DFT results

TiV2Si6 [C222] was studied in r²SCAN, where its energy above hull (E_hull) equals 13 meV/atom, its cohesive energy Ec equals 5.15 eV per atom, its D(EF) equals 0.32 per eV per atom, its bare electronic specific heat coefficient γ equals 6.84 mJ/(mol K²) and its theoretical density equals 4.53 g/cm³. Within r²SCAN, Y2PdCu [P21/m, monoclinic] is found to have an energy above hull (E_hull) of 0.0 meV/atom, a cohesive energy Ec of 4.65 eV per atom, a D(EF) of 0.55 per eV per atom, a bare electronic specific heat coefficient γ of 5.16 mJ/(mol K²) and a theoretical density of 6.56 g/cm³. TiCo2AsP [P3m1] (1 + 1 superlattice) was studied in PBEsol+DMFT, where its linear specific heat coefficient γ equals 15.015 mJ/(mol K²). Ba3Au2Zn [Pnma, orthorhombic] was studied in r²SCAN, where its energy above hull (E_hull) equals 16 meV/atom, its cohesive energy Ec equals 2.98 eV per atom, its D(EF) equals 0.67 per eV per atom, its bare electronic specific heat coefficient γ equals 9.48 mJ/(mol K²), its theoretical density equals 6.95 g/cm³ and its formation energy per atom including spin-orbit coupling equals -0.582 eV per atom. Within self-consistent phonons (a learned potential corrected by r2SCAN+rVV10, on DFT's structure as the potential relaxed it when warm), ordered GeSe0.875S0.125 [P-1, triclinic] is found to have a dynamical stabilization temperature (SCPH, r2SCAN-corrected potential) of 0.0 K, an anharmonicity measure σ^A at 300 K without zero-point motion (SCPH, r2SCAN-corrected potential) of 0.23, a lowest static phonon frequency among unit-cell-doubling modes at 300 K from SCPH using an r²SCAN-corrected interatomic potential of 22 cm-1, a lowest static optical phonon frequency at Γ (SCPH, r²SCAN-corrected potential, 300 K) of 33 cm-1, a static ω_min in the supercell (SCPH, r2SCAN-corrected ML potential, T = 300 K) of 22 cm-1 and a vibrational entropy at 300 K from SCPH with an r2SCAN-corrected machine-learning potential of 78.0 J/(mol K). Mg4Pd15Sn [P4/mmm, tetragonal] was studied in r²SCAN, where its energy above hull (E_hull) equals 12 meV/atom, its cohesive energy Ec equals 4.05 eV per atom, its D(EF) equals 0.82 per eV per atom, its bare electronic specific heat coefficient γ equals 38.8 mJ/(mol K²), its theoretical density equals 9.79 g/cm³ and its formation energy per atom including spin-orbit coupling equals -0.462 eV per atom. Within r²SCAN, BaIrN [P42/mmc, tetragonal] is found to have an energy above hull (E_hull) of 47 meV/atom, a cohesive energy Ec of 5.31 eV per atom, a D(EF) of 0.33 per eV per atom, a bare electronic specific heat coefficient γ of 2.34 mJ/(mol K²), a theoretical density of 9.18 g/cm³ and a formation energy per atom including spin-orbit coupling of -0.646 eV per atom. Within r²SCAN, RbKTl2Pb2 [P4mm, tetragonal] is found to have an energy above hull (E_hull) of 1 meV/atom, a cohesive energy Ec of 2.14 eV per atom, a D(EF) of 0.25 per eV per atom, a bare electronic specific heat coefficient γ of 3.48 mJ/(mol K²), a theoretical density of 6.95 g/cm³ and a formation energy per atom including spin-orbit coupling of -0.288 eV per atom.